DFT results

crystal & symmetry & functional & result \\
\hline
orthorhombic chrome carbide & - & r2SCAN0 & conventional cell volume (20 atoms) 197.6 Å³ \\
ScZnO$_{2}$ & P2/m & r2SCAN & volume of the conventional unit cell 122.7 Å³; number of atoms in the cell 8; volume per atom 15.34 Å³ \\
ScSnSbTe4 & R3m & optPBE-vdW & unit cell volume (hexagonal axes) 688.7 Å³; number of atoms in the cell 21 \\
FeYGe & P4/nmm & r2SCAN & volume of the unit cell (Z = 2) 115.0 Å³ \\